Calculated properties

crystal; space group; case; method; remark; result
CaPtP; P6₃/mmc, no. 194; -; SevenNet-l3i5 (machine-learned potential); -; bulk modulus 96 GPa
KSbCl4; C2/c; -; r²SCAN+rVV10; -; "electron mass (along c) 1.0 m_e; electron mass (along b) 2.6 m_e; electron mass (normal to the bc plane) 2.8 m_e"
AlGeO₃; P3̄1m, no. 162; -; HSE; -; magnetic moment 0.00 μB per atom
ScPd₃In₂; P3̄m1, no. 164; -; r²SCAN; -; volume 17.4 Å³ per atom
BaSrCa₂Li; P4/mmm, no. 123; -; r²SCAN; -; calculated band gap 0.00 eV
film of NiO(100) (Fm3̄m) on InGaAs₂(001) (P4̄m2) [zincblende (100)]; -; -; r²SCAN+rVV10; -; "work of separation 1.04 J/m²; shortest distance across 1.97 Å; interface dipole -0.77 eV"
1L-Bi₂Se₃/1L-GaS; -; -; r²SCAN+rVV10; -; "binding energy 12.81 meV/Å²; spacing 3.411 Å; interface dipole 0.059 eV"
SrLaAgSe₃; Pnma, no. 62; -; r²SCAN+rVV10; -; "rms displacement along one axis at 0 K (Ag) 0.046 Å; rms displacement along one axis at 0 K (Sr) 0.047 Å; rms displacement along one axis at 0 K (La) 0.037 Å; rms displacement along one axis at 0 K (Se) 0.044 Å"
CuAuSb₂; Amm2, no. 38; -; r²SCAN; -; "reflectance (450 nm) 52 %; reflectance (550 nm) 60 %; reflectance (633 nm) 60 %; reflectance (650 nm) 60 %"
CdS(110) (F4̄3m)/MgTe₂O₅(001) (Pbcn) heterojunction; -; -; r²SCAN+rVV10 with HSE06 band edges; -; "valence offset (film less substrate) -0.61 eV; conduction offset (film less substrate) -1.77 eV"
La₃Mo₄O₁₆F; P1̄, no. 2; V_O, 2i site at (0.45, 0.83, 0.0); r²SCAN with HSE06 band edges; further charges may be stable; "unpaired electrons (charge +2) 0.00; unpaired electrons (charge +1) 1; unpaired electrons (charge 0) 0.00"
AuCr(SO₄)₂; C2/m, no. 12; -; r²SCAN+U; -; electron effective mass 7.30 electron masses
a-GeSbTeSe (atomic ratio Ge:Sb:Te:Se = 38:6:29:27); -; -; r²SCAN+rVV10; a learned potential made the glass; "harmonic heat capacity (100 K) 0.201 J/(g K); harmonic heat capacity (150 K) 0.232 J/(g K); harmonic heat capacity (200 K) 0.246 J/(g K); harmonic heat capacity (250 K) 0.253 J/(g K); harmonic heat capacity (300 K) 0.257 J/(g K); harmonic heat capacity (400 K) 0.262 J/(g K)"
Bi₂In₄S₉; P3̄c1, no. 165; F_S, at (0.03, 0.38, 0.92), Wyckoff 12g, synthesis conditions most conducive to this defect; r²SCAN with HSE06 band edges; further charges may be stable; formation energy with Fermi level in mid gap 0.08 eV
cubic gallium(III) arsenide; -; -; r²SCAN; signs depend on the cell's orientation; Pockels coefficient (r41) -2.31 pm/V
SrAg₃Cd₂; P6/mmm, no. 191; -; r²SCAN; -; volume 22.9 Å³ per atom
Rb₃SnBr₆; R3̄, no. 148; -; r²SCAN+rVV10; -; band centre from the valence band top (filled shells, Br 4p) -2.37 eV
Y4Ni2InSi4; C2/m; -; r²SCAN; -; "colour CIELAB (L*) 76; colour CIELAB (a*) 0.00; colour CIELAB (b*) 4; colour CIELAB (C*) 4"
ScZnSn; P63/mmc; -; r²SCAN; -; "interband ε2 (3 eV) 16; interband ε2 (5 eV) 9.7"
Be2HfO4; C222; -; r²SCAN; -; magnetic moment 0.00 μB per atom
Pd₅Zn₄Al(110) surface; P4/mmm, no. 123; film thickness 6.6 Å; BEEF-vdW; -; work function 4.87 eV
Ag₂CdGeTe₂Se₂; C2, no. 5; +0.75% (100) biaxial strain; GGA-PBEsol; -; volume 28.4 Å³ per atom
SrGaSn₅; P3m1, no. 156; -; r²SCAN; -; states at Fermi level 0.06 per eV per atom
Ba₄Nb₂WO₁₂; R3m, no. 160; valence-band holes; r²SCAN+SOC; The holes are so heavy that they may hop rather than move in bands, which the calculation assumes; "Seebeck coefficient at 300 K (doping 1e+18 per cm³) 798 μV/K; Seebeck coefficient at 300 K (doping 1e+19 per cm³) 600 μV/K; Seebeck coefficient at 300 K (doping 1e+20 per cm³) 402 μV/K; Seebeck coefficient at 300 K (doping 1e+21 per cm³) 202 μV/K"
ilmenite NaBiO3; R-3; -; r²SCAN; -; "quadrupole coupling size (Bi) 106 MHz; highest NQR line (Bi) 17.7 MHz; field gradient Vzz (O) -10.3 ×10²¹ V/m²; field gradient's asymmetry (O) 0.88; quadrupole coupling size (O) 6.37 MHz; highest NQR line (O) 1.72 MHz"
In₄GeTe₄; Pa3̄, no. 205; -; r²SCAN+rVV10; -; "shear modulus 12 GPa; Young's modulus 31 GPa"
BaAuZn₂Sn; I4mm, no. 107; -; GGA-PBEsol; -; lowest optical phonon at the zone centre (negative if imaginary) 45.11 cm⁻¹
ordered GeSe₀.₇₅S₀.₂₅; P1̄, no. 2; n-type conduction; r²SCAN+SOC; The undoped crystal's own electrons and holes change the coefficient by 10 μV/K or more up to 10¹⁸ per cm³ at 900 K, and the second set's often at heavier doping and lower temperature too. Those values hang on the gap, and on giving electrons and holes the same relaxation time. r2SCAN usually makes a gap too narrow. HSE06 gives these bands a gap of 1.43 eV; "Seebeck coefficient at 900 K (doping 1e+18 per cm³) -665 μV/K; Seebeck coefficient at 900 K (doping 1e+19 per cm³) -483 μV/K; Seebeck coefficient at 900 K (doping 1e+20 per cm³) -290 μV/K; Seebeck coefficient at 900 K (doping 1e+21 per cm³) -114 μV/K"
Fm-3m PrH2(111) on Fd-3m Ge(111); -; -; r²SCAN+rVV10 with HSE06 band edges; "this method failed a lab check: a barrier's change between two metals on one substrate; 4f levels left out"; "electron barrier 0.529 eV; hole barrier 0.142 eV"
MgCu2GeSe4; I-42m; -; HSE; -; calculated smallest direct gap 1.225 eV
TaRhSi; Pnma; -; HSE06+SOC; -; "undoped Seebeck coefficient (c, 300 K) 10 μV/K; undoped Seebeck coefficient (c, 600 K) 7 μV/K; undoped Seebeck coefficient (c, 900 K) 3 μV/K"
Eu₄As₂O; I4/mmm, no. 139; -; r²SCAN+rVV10; -; "mean Bader basin volume (Eu) 21.0 Å³; mean Bader basin volume (As) 39.5 Å³; mean Bader basin volume (O) 12.8 Å³"